DFT results

Q: What does optPBE-vdW give for Cd2S2SeSn in P3m1?
A: The formation energy is -0.6 eV/atom.

Task: estimate the r2SCAN result for C5Ga4Ta2 in R-3m.
Answer: formation energy 0.1 eV/atom

Task: estimate the r2SCAN+U result for H2Li3O16P4V2 in P1.
Answer: formation energy -2.4 eV/atom

Q: What does r2SCAN+D3 give for O21Se6Sr4V2 in Fdd2?
A: The formation energy is -1.9 eV/atom.

Q: What does PBEsol+D3(BJ) give for C6H12N2O4 in P-1?
A: The formation energy is -0.6 eV/atom.

Task: estimate the r2SCAN+rVV10 result for ordered ZnTe0.6Se0.4 in C2.
Answer: formation energy -0.6 eV/atom

Task: estimate the r2SCANh result for Lu15O48PbReW7 in P1.
Answer: formation energy -3.1 eV/atom

Q: What does r2SCAN give for Cl6GeMnTl2 in R-3 (remark: not the ground state; doubtful: it includes the strain energy of another functional's geometry)?
A: The formation energy is -1.2 eV/atom.

Task: estimate the r2SCAN+rVV10 result for P2Se6TbTl in P2_1.
Answer: formation energy -0.8 eV/atom

Task: estimate the PBEsol result for eulytine (Bi4O12Si3).
Answer: formation energy -2.1 eV/atom

Q: What does r2SCAN give for Al2AsNi8 in Immm?
A: The formation energy is -0.3 eV/atom.

Q: What does r2SCAN+U+rVV10 give for Cl8Co2Np in C2/c?
A: The formation energy is -1.5 eV/atom.